Calculated properties

According to r²SCAN, a neutral Ti vacancy in Ti3Sn [Cmcm] (site 8g at 0.24 0.93 0.25, Ti-rich) has a defect formation energy (no ionic relaxation) of 1.78 eV and a total magnetic moment change ΔM of 3.2 Bohr magnetons.
At the r²SCAN level, a neutral bismuth vacancy defect in eulytine-type bismuth germanate (Bi-rich) shows a defect formation energy (no ionic relaxation) of 9.45 eV and a total magnetic moment change ΔM of 1 Bohr magnetons.
At the r²SCAN level, a neutral single vacancy in α-boron (site 18h at 0.14 0.86 0.14, B-rich) shows a defect formation energy (no ionic relaxation) of 4.06 eV.
At the r²SCAN level, a neutral O vacancy in NbO(PO4) [Pna21] (site 4a at 0.12 0.34 0.71, O-rich) shows a defect formation energy (no ionic relaxation) of 5.45 eV and a total magnetic moment change ΔM of 0.0 Bohr magnetons.
According to r²SCAN, a neutral N vacancy in Sc2(CN2)3 [R-3c] (N-rich) has a defect formation energy (no ionic relaxation) of 4.04 eV and a total magnetic moment change ΔM of 1 Bohr magnetons.
At the r²SCAN level, a neutral yttrium vacancy defect in YBO2Se [Cmc21] (Y-rich) shows a defect formation energy (no ionic relaxation) of 11.43 eV and a total magnetic moment change ΔM of 1 Bohr magnetons.
At the r²SCAN level, a neutral Mg vacancy in MgZn7Se8 [F-43m] (Mg-rich) shows a defect formation energy (no ionic relaxation) of 5.24 eV.
At the r²SCAN level, a neutral zirconium vacancy defect in Zr3Ta2C5 [R-3m] (site 3a at 0 0 0, Zr-rich) shows a defect formation energy (no ionic relaxation) of 6.82 eV and a total magnetic moment change ΔM of 0.0 Bohr magnetons.
At the r²SCAN level, a neutral sulfur vacancy defect in strontium thiocyanate (Sr(SCN)2) [C2/c] (S-rich) shows a defect formation energy (no ionic relaxation) of 1.57 eV and a total magnetic moment change ΔM of 0.0 Bohr magnetons.
According to r2SCAN+rVV10, a neutral nitrogen vacancy defect in CH7CuN9 [C2/c] (site 8f at 0.11 -0.0 0.06, N-rich) has a defect formation energy (no ionic relaxation) of -0.44 eV.
According to r²SCAN, a neutral B vacancy in Sc2RhB6 [Pbam] (site 4h at 0.02 0.29 0.5, B-rich) has a defect formation energy (no ionic relaxation) of 2.21 eV and a total magnetic moment change ΔM of 0.0 Bohr magnetons.
At the r²SCAN level, a neutral Cu vacancy in Ba2NiCuP2 [P-6m2] (Cu-rich) shows a defect formation energy (no ionic relaxation) of 1.17 eV and a total magnetic moment change ΔM of 0.0 Bohr magnetons.
At the r²SCAN level, a neutral germanium vacancy defect in ZrFe6Ge4 [R-3m] (site 6c at 0 0 0.13, Ge-rich) shows a defect formation energy (no ionic relaxation) of 2.17 eV and a total magnetic moment change ΔM of 0.4 Bohr magnetons.
According to r²SCAN, a neutral tin vacancy defect in Zr5Sn4 [P63/mcm] (site 2b at 0 0 0, Sn-rich) has a defect formation energy (no ionic relaxation) of 1.16 eV and a total magnetic moment change ΔM of 0.0 Bohr magnetons.
At the r²SCAN level, a neutral boron vacancy defect in PrCr2B6 [Immm] (site 4h at 0 0.14 0.5, B-rich) shows a defect formation energy (no ionic relaxation) of 2.30 eV and a net magnetic moment change without the 4f contribution of 0.1 Bohr magnetons.
At the r²SCAN level, a neutral B vacancy in zinc-blende BP [F-43m] (B-rich) shows a defect formation energy (no ionic relaxation) of 4.38 eV and a total magnetic moment change ΔM of 3 Bohr magnetons.
According to r²SCAN, a neutral zinc vacancy defect in CdZn3Se4 [P-43m] (Zn-rich) has a defect formation energy (no ionic relaxation) of 3.91 eV.
At the r²SCAN level, a neutral germanium vacancy defect in Y3Ir2Ge3 [Cmcm] (site 8f at 0 0.13 0.04, Ge-rich) shows a defect formation energy (no ionic relaxation) of 2.85 eV and a total magnetic moment change ΔM of 0.0 Bohr magnetons.
At the r²SCAN level, a neutral manganese vacancy defect in antiperovskite Mn3PdN [Pm-3m] (Mn-rich) shows a defect formation energy (no ionic relaxation) of 1.62 eV and a total magnetic moment change ΔM of 4 Bohr magnetons.
At the r²SCAN level, a neutral zinc vacancy defect in Nb2Rh4Zn3 [C2/m] (site 4i at 0.34 0 0.44, Zn-rich) shows a defect formation energy (no ionic relaxation) of 2.08 eV and a total magnetic moment change ΔM of 0.0 Bohr magnetons.
According to r²SCAN, a neutral scandium vacancy defect in Sc2TiRh5B2 [P4/mbm] (Sc-rich) has a defect formation energy (no ionic relaxation) of 4.17 eV.
At the r²SCAN level, a neutral vanadium vacancy defect in Ti3VN4 [Cmmm] (V-rich) shows a defect formation energy (no ionic relaxation) of 2.72 eV and a total magnetic moment change ΔM of 1.7 Bohr magnetons.
At the r²SCAN level, a neutral O vacancy in Gd6WO12 [R-3] (site 18f at 0.04 0.18 0.89, O-rich) shows a defect formation energy (no ionic relaxation) of 6.53 eV and a total magnetic moment change ΔM of 0.0 Bohr magnetons.
According to r²SCAN, a neutral yttrium vacancy defect in Y2MgGe2 [P4/mbm] (Y-rich) has a defect formation energy (no ionic relaxation) of 3.85 eV.
At the r²SCAN level, a neutral oxygen vacancy defect in Ba2CuO2Cl [R-3m] (O-rich) shows a defect formation energy (no ionic relaxation) of 5.34 eV and a total magnetic moment change ΔM of 0.0 Bohr magnetons.
At the r²SCAN level, a neutral tantalum vacancy defect in M'-type gadolinium tantalate (Ta-rich) shows a defect formation energy (no ionic relaxation) of 19.03 eV and a total magnetic moment change ΔM of 3 Bohr magnetons.
According to r²SCAN, a neutral copper vacancy defect in CuIr2O6 [P42/mnm] (Cu-rich) has a defect formation energy (no ionic relaxation) of 3.39 eV and a total magnetic moment change ΔM of 1.4 Bohr magnetons.
At the r²SCAN level, a neutral nitrogen vacancy defect in Ti4CN3 [Pm-3m] (N-rich) shows a defect formation energy (no ionic relaxation) of 3.55 eV and a total magnetic moment change ΔM of 0.0 Bohr magnetons.
According to r²SCAN, a neutral oxygen vacancy defect in zinc tungstate (ZnWO4) [P2/c] (site 4g at 0.28 0.39 0.06, O-rich) has a defect formation energy (no ionic relaxation) of 5.48 eV and a total magnetic moment change ΔM of 0.0 Bohr magnetons.
According to r2SCAN+rVV10, a neutral indium vacancy defect in Ba2BiInS5 [Cmc21] (In-rich) has a defect formation energy (no ionic relaxation) of 5.90 eV and a total magnetic moment change ΔM of 1 Bohr magnetons.
According to r2SCAN+rVV10, a neutral tellurium vacancy defect in YMo6Te8 [R-3] (site 6c at 0 0 0.24, Te-rich) has a defect formation energy (no ionic relaxation) of 2.75 eV and a total magnetic moment change ΔM of 0.0 Bohr magnetons.
According to r²SCAN, a neutral O vacancy in GaAlO3 [R32] (site 9e at 0.71 0 0.5, O-rich) has a defect formation energy (no ionic relaxation) of 6.23 eV and a total magnetic moment change ΔM of 0.0 Bohr magnetons.